1. Ni5Cu (P-6m2): PBEsol unit cell volume 63.29 Å³, number of formula units Z 1, volume per atom 10.55 Å³
2. Tl3AsSe3 (R3m): PET-MAD-S 1.6 (machine-learned potential) unit cell volume (hexagonal axes) 640.1 Å³, number of formula units Z 3
3. C$_{18}$H$_{14}$BrN$_3$O$_2$S (P$\bar{1}$): r²SCAN+rVV10 unit cell volume 834.6 Å³, number of atoms in the cell 78
4. Cu$_2$SnPS$_4$F (P2$_1$): r²SCAN+rVV10 unit cell volume 364.7 Å³, number of formula units Z 2
5. ZnGe(NH3)2(NH)S2 (R3): HSE06 volume of the conventional unit cell (hexagonal axes, 126 atoms) 2541 Å³
6. Cs2TlAlAs2 (Ibam): r²SCAN+rVV10 cell volume V 790.6 Å³, number of formula units Z 4
7. Mn2Au3Si (P21/m): r2SCAN conventional cell volume (Z = 2) 196.9 Å³
8. ZrMnIrGe (F$\bar{4}$3m): LDA cell volume V (Z = 4) 227.9 Å³
9. TiMoAl$_2$Si$_2$ (C2): r2SCAN unit cell volume 174.8 Å³, number of formula units Z 2, volume per atom 14.57 Å³
10. ScTe$_2$ (Pa$\bar{3}$): PBE unit-cell volume 361.8 Å³, number of formula units Z 4
11. MgCd3S2Se2 (R3m): PBEsol unit cell volume (hexagonal axes) 620.4 Å³, number of formula units Z 3
12. karrooite (magnesium dititanate) (Cmcm): r2SCAN cell volume 362.2 Å³, number of atoms in the cell 32
13. BaAu$_4$Sb$_2$ (R$\bar{3}$m): PBEsol unit cell volume (hexagonal axes, Z = 3) 496.2 Å³
14. Sc5HfAs6 (C2/m): r2SCAN conventional cell volume (Z = 2) 487.2 Å³
15. BaMn$_2$C$_2$ (I4/mmm): PBEsol conventional cell volume 141.9 Å³, number of atoms in the cell 10
16. In3AlPAs3 (R3m): r²SCAN0 unit cell volume (hexagonal axes, 24 atoms) 620.6 Å³
17. AgIn3 (Pm-3m): r2SCAN volume of the conventional unit cell 303.2 Å³, number of formula units Z 3
18. K$_2$CuIn$_3$Se$_6$ (C2/c): PBE cell volume 2947 Å³, number of atoms in the cell 96
19. RbLiMg3O4 (Cm): r2SCAN volume of the conventional unit cell (18 atoms) 227.9 Å³
20. W$_3$NP (I4/mcm): PBEsol conventional cell volume 259.9 Å³, number of atoms in the cell 20
21. TiVO$_4$ (P$\bar{4}$2$_1$m): SevenNet-l3i5 (machine-learned potential) cell volume 126.0 Å³, number of atoms in the cell 12, volume per atom 10.50 Å³
22. BaAuO$_2$ (C2/m): r²SCAN-L unit cell volume 290.2 Å³, number of atoms in the cell 16, volume per atom 18.14 Å³
23. Ni5OF8 (P-1): r²SCAN+U unit cell volume 307.7 Å³, number of atoms in the cell 28
24. MnInGaO$_4$ (R3m): SevenNet-l3i5 (machine-learned potential) (remark: not the ground state) cell volume V (hexagonal axes) 265.3 Å³, number of atoms in the cell 21